Calculated properties

r²SCAN+rVV10 gives the Pm-3m MgAu(110)/P63mc AlN(10-10) interface a minimum interfacial distance of 2.14 angstrom and an interface dipole of -0.12 eV.